compound & space group & functional & formation energy [eV per atom] \\
\hline
LiZnTiVN4 & Pc, #7 & r2SCAN meta-GGA & -1.0 \\